Calculated properties

1. MnTi2O5 in C2/c, monoclinic, at 300 K: r2SCAN+U lattice heat conductivity 5.7 W m-1 K-1, lattice contribution to thermal conductivity in the isotopically pure limit 5.7 W m-1 K-1, lattice thermal conductivity at a grain size of 100 nm 4.2 W m-1 K-1, lattice thermal diffusivity 2.0 mm²/s, volumetric heat capacity at constant volume 2.86 MJ/(m³ K), C_v-weighted anharmonic phonon linewidth as % of frequency 3.1
2. EuZnAsF in P4/nmm, tetragonal, at 300 K: DFT-r2SCAN κ_L along a 4.5 W m-1 K-1, LTC along the b-axis 4.5 W m-1 K-1, lattice thermal conductivity along the c axis 3.1 W m-1 K-1
3. Ag2Al2TeS3 in C2, monoclinic, at 300 K: DFT-r2SCAN lattice heat conductivity 0.76 W m-1 K-1, lattice contribution to thermal conductivity in the isotopically pure limit 0.77 W m-1 K-1, lattice thermal conductivity at a grain size of 100 nm 0.63 W m-1 K-1, lattice thermal diffusivity 0.48 mm²/s, volumetric heat capacity at constant volume 1.60 MJ/(m³ K), C_v-weighted anharmonic phonon linewidth as % of frequency 4.7
4. rhombohedral NdOF, at 300 K: DFT-r2SCAN κ_L along a 9.1 W m-1 K-1, LTC along the b-axis 9.1 W m-1 K-1, lattice thermal conductivity along the c axis 5.8 W m-1 K-1